DFT results

- scheelite-type CaMoO4 (I41/a): HSE06+BSE binding energy of the lowest direct exciton 1.368 eV, energy of the lowest bright exciton 3.837 eV, refractive index at 589 nm with excitons 2.107; vs experiment: refractive index 1.974 (powellite, tetragonal, at 589 nm)
- Al4 Ir5 Zr1 (P4/mmm): DFT-r2SCAN electrons per atom (filled shells, Zr 4d) 3.0, band centre from the Fermi level (filled shells, Zr 4d) -2.79 eV, electrons per atom (filled shells, Ir 5d) 8.1, band centre from the Fermi level (filled shells, Ir 5d) -3.50 eV, electrons per atom (filled shells, Al 3p) 2.2, band centre from the Fermi level (filled shells, Al 3p) -5.11 eV